Computed values

Formula & Symmetry & Method & Remark & Net moment per formula unit [μB] \\
\hline
Cr$_{2}$CuSe$_{3}$Cl & Ima2 & r2SCAN meta-GGA & - & 6.00 \\
Ni2P2O7 & C2/m & PBEsol+SOC & not the ground state & 3.99 \\
Be$_{4}$Ti$_{9}$B$_{8}$Te$_{3}$ & P$\bar{6}$2m & r2SCAN meta-GGA & - & 0.00 \\
NiMnO$_{4}$H$_{2}$ & Pm & r2SCAN+U+rVV10 & - & 0.00 \\
FeMg$_{7}$Ge$_{4}$O$_{16}$ & P$\bar{1}$ & PBE+U & another spin order may be lower & 4.00 \\
Ta3Mo2CN2 & I4/mmm & GGA-PBE & - & 0.00 \\
Mn3N & P6322 & WC & other calculations of this phase find no net moment & 3.55 \\
Ni$_{4}$Mg$_{3}$Ca$_{3}$O$_{12}$ & Cmmm & GGA-PBEsol & another spin order may be lower & 3.33 \\